| Formula | Symmetry | Case | Theory | Remark | Result |
|---|---|---|---|---|---|
| monoclinic Ca2CrNbO6 | P2_1/c, #14 | point defect Nb_Ca^0, 40-atom cell | DFT-HSE06 | not the ground state | mean outward shift of the defect site's first shell of neighbours -0.099 Å; largest shift of a host atom 0.281 Å |
| δ-U2Ti | - | - | PBEsol + SOC | - | plasma energy 3.3 eV; root mean square Fermi speed 0.22 ×10⁶ m/s; coupling weighted logarithmic mean phonon energy 10 meV; coupling weighted root mean square phonon energy 15 meV; lambda times mean square phonon energy 130 meV²; phonon energy below which half of lambda lies 9.9 meV |
| orthorhombic CuCNH2S2 | P2_12_12_1, #19 | - | DFT-r2SCAN | - | static dielectric constant 6.7 |
| monoclinic In2GaAlAsSb3 | Cm, #8 | - | DFT-r2SCAN | - | density 5.255 g/cm³; mean distance to the nearest neighbour 2.614 Å; lattice constant a 14.55 Å; lattice constant b 4.414 Å; lattice constant c 7.655 Å; β of the conventional cell 99.74 ° |